With r2SCAN, we obtain for Ti$_3$Pt$_4$Sb$_4$ (space group I$\bar{4}$2m) (for T = 300 K) a median mean free path Λ of thermal energy carriers of 140 nm, a median v$_g$ of heat-carrying phonons of 2.2 km s⁻¹ and a median τ of heat-carrying phonons of 55 ps. With r²SCAN+rVV10, we obtain for Ba$_2$PtSe (space group R$\bar{3}$m) (for T = 300 K) a median mean free path Λ of thermal energy carriers of 22 nm, a median v$_g$ of heat-carrying phonons of 1.4 km s⁻¹ and a median τ of heat-carrying phonons of 15 ps. With r²SCAN+U, we obtain for Y2Mn2O7 (space group Fd-3m) (at 600 K) a median mean free path Λ of thermal energy carriers of 16 nm, a median v$_g$ of heat-carrying phonons of 4.1 km s⁻¹ and a median τ of heat-carrying phonons of 2.9 ps. With r2SCAN, we obtain for Ca(N3)2 (space group Fddd) (at 300 K) a median mean free path Λ of thermal energy carriers of 6.0 nm and a median v$_g$ of heat-carrying phonons of 2.9 km s⁻¹. Calculations on Na2SnO3 (space group C2/c) (at 600 K) with r2SCAN yield a median mean free path Λ of thermal energy carriers of 12 nm, a median v$_g$ of heat-carrying phonons of 3.4 km s⁻¹ and a median τ of heat-carrying phonons of 3.3 ps. With r2SCAN, we obtain for TlCuHfS$_3$ (space group Cmcm) (for T = 300 K) a median mean free path Λ of thermal energy carriers of 6.2 nm, a median v$_g$ of heat-carrying phonons of 1.9 km s⁻¹ and a median τ of heat-carrying phonons of 2.9 ps. Calculations on CuPt-ordered GaAlAs$_2$ (for T = 600 K) with r2SCAN yield a median mean free path Λ of thermal energy carriers of 84 nm, a median v$_g$ of heat-carrying phonons of 2.7 km s⁻¹ and a median τ of heat-carrying phonons of 29 ps. Calculations on Cu$_2$InAlSe$_3$S (space group P1) (for T = 300 K) with r2SCAN yield a median mean free path Λ of thermal energy carriers of 170 nm, a median v$_g$ of heat-carrying phonons of 2.4 km s⁻¹ and a median τ of heat-carrying phonons of 69 ps. With r2SCAN, we obtain for BaLa2(Te3O8)(TeO3)2 (space group C2/c) (at 300 K) a median mean free path Λ of thermal energy carriers of 10 nm, a median v$_g$ of heat-carrying phonons of 1.9 km s⁻¹ and a median τ of heat-carrying phonons of 5.5 ps. Calculations on pyrochlore Nd$_2$Tc$_2$O$_7$ (for T = 300 K) with r2SCAN yield a median mean free path Λ of thermal energy carriers of 66 nm, a median v$_g$ of heat-carrying phonons of 3.3 km s⁻¹ and a median τ of heat-carrying phonons of 13 ps. With r²SCAN+U, we obtain for NiMnF6 (space group R-3) (at 600 K) a median mean free path Λ of thermal energy carriers of 13 nm, a median v$_g$ of heat-carrying phonons of 3.3 km s⁻¹ and a median τ of heat-carrying phonons of 3.7 ps. Calculations on BaGeAs2 (space group I-42d) (at 300 K) with r²SCAN+rVV10 yield a median mean free path Λ of thermal energy carriers of 6.9 nm, a median v$_g$ of heat-carrying phonons of 1.7 km s⁻¹ and a median τ of heat-carrying phonons of 4.1 ps. Calculations on durangite (NaAl(AsO$_4$)F) (for T = 600 K) with r2SCAN yield a median mean free path Λ of thermal energy carriers of 8.6 nm, a median v$_g$ of heat-carrying phonons of 3.5 km s⁻¹ and a median τ of heat-carrying phonons of 2.0 ps. Calculations on ScRhF$_6$ (space group R$\bar{3}$) (for T = 600 K) with r2SCAN yield a median mean free path Λ of thermal energy carriers of 9.2 nm, a median v$_g$ of heat-carrying phonons of 3.1 km s⁻¹ and a median τ of heat-carrying phonons of 2.8 ps. With r2SCAN, we obtain for DyCuS2 (space group Pnma) (at 300 K) a median mean free path Λ of thermal energy carriers of 37 nm, a median v$_g$ of heat-carrying phonons of 2.1 km s⁻¹ and a median τ of heat-carrying phonons of 15 ps. Calculations on BaNiF$_5$ (space group P2$_1$2$_1$2$_1$) (for T = 300 K) with r²SCAN+U yield a median mean free path Λ of thermal energy carriers of 14 nm, a median v$_g$ of heat-carrying phonons of 2.1 km s⁻¹ and a median τ of heat-carrying phonons of 5.6 ps. With r2SCAN, we obtain for MoSi2-type Ti$_2$Pd (for T = 300 K) a median mean free path Λ of thermal energy carriers of 54 nm, a median v$_g$ of heat-carrying phonons of 2.9 km s⁻¹ and a median τ of heat-carrying phonons of 17 ps. With r²SCAN+rVV10, we obtain for Cd$_2$ZnTe$_2$Se (space group Cmc2$_1$) (for T = 300 K) a median mean free path Λ of thermal energy carriers of 150 nm, a median v$_g$ of heat-carrying phonons of 1.6 km s⁻¹ and a median τ of heat-carrying phonons of 80 ps. Calculations on Ba$_2$Zn$_2$As$_2$O (space group C2/m) (for T = 300 K) with r2SCAN yield a median mean free path Λ of thermal energy carriers of 23 nm, a median v$_g$ of heat-carrying phonons of 2.1 km s⁻¹ and a median τ of heat-carrying phonons of 9.6 ps. With r²SCAN+U, we obtain for NiSn(PO$_4$)$_2$ (space group P2$_1$/m) (for T = 600 K) a median mean free path Λ of thermal energy carriers of 25 nm, a median v$_g$ of heat-carrying phonons of 3.1 km s⁻¹ and a median τ of heat-carrying phonons of 7.6 ps. Calculations on ZnBeSe$_2$ (space group Cm) (for T = 600 K) with r2SCAN yield a median mean free path Λ of thermal energy carriers of 61 nm, a median v$_g$ of heat-carrying phonons of 2.5 km s⁻¹ and a median τ of heat-carrying phonons of 21 ps. Calculations on BaZn$_2$O$_3$ (space group Immm) (for T = 300 K) with r2SCAN yield a median mean free path Λ of thermal energy carriers of 19 nm, a median v$_g$ of heat-carrying phonons of 2.8 km s⁻¹ and a median τ of heat-carrying phonons of 6.3 ps. Calculations on CuRhO$_2$ (space group P6$_3$/mmc) (for T = 600 K) with r2SCAN yield a median mean free path Λ of thermal energy carriers of 41 nm, a median v$_g$ of heat-carrying phonons of 3.4 km s⁻¹ and a median τ of heat-carrying phonons of 11 ps. Calculations on goethite (iron(III) oxide-hydroxide) (for T = 300 K) with r²SCAN+U yield a median mean free path Λ of thermal energy carriers of 46 nm, a median v$_g$ of heat-carrying phonons of 3.7 km s⁻¹ and a median τ of heat-carrying phonons of 11 ps. With r2SCAN, we obtain for ZnGa2SeS3 (space group P1) (at 600 K) a median mean free path Λ of thermal energy carriers of 67 nm, a median v$_g$ of heat-carrying phonons of 2.7 km s⁻¹ and a median τ of heat-carrying phonons of 24 ps. Calculations on Sr$_3$BN$_3$ (space group P4/mmm) (for T = 600 K) with r2SCAN yield a median mean free path Λ of thermal energy carriers of 5.8 nm, a median v$_g$ of heat-carrying phonons of 2.7 km s⁻¹ and a median τ of heat-carrying phonons of 2.3 ps. With r²SCAN+rVV10, we obtain for KCuTe (space group P6$_3$/mmc) (for T = 300 K) a median mean free path Λ of thermal energy carriers of 24 nm, a median v$_g$ of heat-carrying phonons of 2.2 km s⁻¹ and a median τ of heat-carrying phonons of 9.9 ps. Calculations on La2Pd2O5 (space group P42/m) (at 300 K) with r2SCAN yield a median mean free path Λ of thermal energy carriers of 81 nm, a median v$_g$ of heat-carrying phonons of 2.8 km s⁻¹ and a median τ of heat-carrying phonons of 20 ps. With r2SCAN, we obtain for YTiSbO$_6$ (space group P312) (for T = 600 K) a median mean free path Λ of thermal energy carriers of 18 nm, a median v$_g$ of heat-carrying phonons of 3.3 km s⁻¹ and a median τ of heat-carrying phonons of 4.7 ps. Calculations on PtGeS (space group Pca2$_1$) (for T = 600 K) with r2SCAN yield a median mean free path Λ of thermal energy carriers of 65 nm, a median v$_g$ of heat-carrying phonons of 2.6 km s⁻¹ and a median τ of heat-carrying phonons of 23 ps. Calculations on Ba$_4$MgSi$_2$N$_6$ (space group Fddd) (for T = 600 K) with r2SCAN yield a median mean free path Λ of thermal energy carriers of 3.0 nm, a median v$_g$ of heat-carrying phonons of 2.7 km s⁻¹ and a median τ of heat-carrying phonons of 1.2 ps. With r²SCAN+U, we obtain for MnRuO$_4$ (space group I4$_1$md) (for T = 300 K) a median mean free path Λ of thermal energy carriers of 68 nm, a median v$_g$ of heat-carrying phonons of 4.1 km s⁻¹ and a median τ of heat-carrying phonons of 15 ps.